Simulation summary

r²SCAN+rVV10 gives tetragonal BaCu2S2 a minimum optical vibrational frequency of 77 cm⁻¹, a highest Γ-point phonon frequency including LO–TO splitting of 303 cm⁻¹ and an in-phase vibration frequency of Cu and its periodic replicas of 106 cm⁻¹.